Calculated properties

* MgPd2Au (No. 12): r²SCAN+D3(BJ) unit cell volume (Z = 2) 124.1 Å³
* HfWTi2C4 (No. 12): PBE unit cell volume 172.5 Å³, number of atoms in the cell 16
* BaCaAu2As2 (P-3m1): PBEsol unit cell volume 143.6 Å³, number of formula units Z 1, volume per atom 23.94 Å³
* Sr2HfZrS5O (No. 8): MACE-MPA-0 (machine-learned potential) unit cell volume (Z = 2) 440.5 Å³
* ordered Mg0.2Zn0.8S (No. 160): PBE unit cell volume (hexagonal axes) 622.4 Å³, number of atoms in the cell 30
* La2NiGa10 (No. 139): PBEsol unit cell volume (26 atoms) 481.4 Å³
* Tl2NiCoCl6 (No. 14): r²SCAN+U+rVV10 unit cell volume (20 atoms) 451.4 Å³
* ZrCo4Ga (F-43m): r2SCAN unit cell volume 315.6 Å³, number of atoms in the cell 24
* ZnCdBi4O12 (No. 6): r2SCAN unit cell volume 248.3 Å³, number of atoms in the cell 18
* WC-type zirconium monosulfide: rMS-RPBEl unit cell volume (2 atoms) 35.77 Å³
* NiTa2Br12 (No. 2): rVV10 unit cell volume 424.7 Å³, number of formula units Z 1, volume per atom 28.31 Å³
* K2MgH4 (No. 139): PBEsol unit cell volume (14 atoms) 213.4 Å³